| formula | symmetry | method | remark | result |
|---|---|---|---|---|
| ThZnAsN | R-3m | DFT-r2SCAN | - | volume of the conventional unit cell (hexagonal axes, 24 atoms) 467.0 Å³ |
| Hf2Pd | I4/mmm | DFT (LDA) | - | unit cell volume (Z = 2) 109.6 Å³ |
| Ir2PtNi | Pmm2 | DFT-PBEsol | - | unit-cell volume (Z = 1) 53.91 Å³ |
| VCl3 (vanadium(III) chloride) | R-3 | rVV10 | - | cell volume (hexagonal axes) 534.2 Å³; number of formula units Z 6 |
| La2ThTiO7 | Cmcm | DFT-HSE06 | - | cell volume 612.0 Å³; number of formula units Z 4 |
| WMo3S6Se2 | P3m1 | GFN1-xTB (tight binding) | doubtful: it relaxed to a cell whose proportions differ from the given one's by over 8% | conventional cell volume 216.2 Å³; number of formula units Z 1 |
| YGa | Cmcm | DFT-PBEsol | - | unit cell volume 185.2 Å³; number of formula units Z 4 |
| Ru2CuAl3 | P3m1 | DFT-PBEsol | - | unit-cell volume 83.13 Å³; number of atoms in the cell 6 |
| LiMgCuSn | F-43m | DFT-r2SCAN | - | volume of the conventional unit cell 276.5 Å³; number of atoms in the cell 16 |
| beta-ZrSi | Cmcm | DFT (LDA) | - | volume of the conventional unit cell (8 atoms) 135.0 Å³ |
| Mg2BeO3 | Cc | DFT-r2SCAN | - | volume of the unit cell 238.8 Å³; number of atoms in the cell 24 |
| Pt5InAl4 | P4/mmm | r2SCAN+SOC | - | cell volume V 150.9 Å³; number of formula units Z 1 |